Simulation summary

## InSbS<sub>3</sub> (space group No. 12)
r²SCAN+rVV10 results
intralayer electron effective mass: 0.40 m_e
electron effective mass for density of states calculations: 0.97 m_e
effective density of states for electrons at T = 300 K: 2.4e+19 cm⁻³
energy separation to the next conduction band: 0.00 eV
hole effective mass: 0.88 m_e
in-plane effective mass of holes: 0.76 m_e

## NaNiGa<sub>2</sub> (space group No. 63)
r²SCAN+rVV10 results
modulus of rigidity (G): 29 GPa
Young's modulus E: 65 GPa